{"compound": "amorphous Ti58Mo24Si12W6", "method": "r²SCAN", "remark": "a learned potential made the glass; not converged", "thermopower S at T = 300 K [μV K⁻¹]": 0.1}
{"compound": "Ni54Ti27Hf19 glass", "method": "r²SCAN", "remark": "a learned potential made the glass; not converged", "thermopower S at T = 300 K [μV K⁻¹]": 3.8}